DFT results

ScMnAsO in P4/nmm, #129, (001) in-plane biaxial strain of +0.5% | r2SCAN | strain normal to the (001) plane: -0.459 %